We ran DFT (r2SCAN) on the dilute limit of Sb doping in fluorite-type nickel disilicide (remark: it replaces Si; with a chemical potential of -0.1 eV for the replaced atom) and found that its solution energy relative to the elemental solute is 1.98 eV.

When the In<sub>2</sub>PSb(001) surface [P2<sub>1</sub>/m, monoclinic] (10.8 Å slab) is calculated with DFT (PBEsol), the DOS within ~0.2 eV of E<sub>F</sub> is 0.415 states/eV per atom.

When MnMgF<sub>4</sub> [Cm, monoclinic] is calculated with r2SCAN+U, the energy above the convex hull is 58 meV per atom and the mass per unit volume is 3.77 g/cm³.

When AgHf<sub>2</sub>Mg [P4mm, tetragonal] is calculated with DFT (r2SCAN), the imaginary part of the interband dielectric function at 3 eV is 13 and the imaginary part of the interband dielectric function at 5 eV is 5.6.

We ran DFT (r2SCAN) on ZnPd<sub>6</sub>Ba<sub>2</sub>B [R-3m, rhombohedral] and found that its ρ × λ (worst axis) is 26.0 ×10⁻¹⁶ Ω m².

When monoclinic MnSO<sub>3</sub>·3H<sub>2</sub>O is calculated with r2SCAN+U+rVV10, the absolute value of the nuclear quadrupole coupling constant of sulfur is 34.9 MHz and the S NQR frequency ν<sub>NQR</sub> (highest line) is 17.5 MHz.

We ran DFT (r2SCAN) on the (110) surface of MgZnSi2P4 [I-4] (ending in P over MgSi and, on the other side, ending in P over ZnSi) and found that its average surface energy is 0.91 J m-2, its depth of empty surface states below the conduction band minimum is 0.40 eV and its isotropic part of the mean tensile surface stress is 0.9 N/m.

We ran DFT-LDA on Sr3Sc2O5Se [P4/mmm] (remark: doubtful) and found that its hole effective mass m<sub>h</sub>* harmonically averaged over directions is 0.975 m₀.

We ran r2SCAN+D3(BJ) on CsCuAs [C2/m] (-1% biaxial strain in the (100) plane) and found that its DOS within ~0.2 eV of E<sub>F</sub> is 0.609 states/eV per atom.

We ran DFT (r2SCAN) on calcium metal (Ca) [P6<sub>3</sub>/mmc, hexagonal] and found that its mass per unit volume is 1.54 g/cm³. In the lab, Ca (fc cubic, Fm-3m) shows a density of 1.55 g/cm³ (293 K).

When IrRuMoW [Pmmm, orthorhombic] is calculated with DFT (r2SCAN), the first-neighbor distance r(Mo–Ru) is 2.74 angstrom and the first-neighbor distance r(W–Ir) is 2.74 angstrom.

When NaRb<sub>2</sub>SbCl<sub>6</sub> [Fm-3m, cubic] is calculated with r2SCAN+rVV10, the Cl NQR frequency ν<sub>NQR</sub> (highest line) is 9.28 MHz.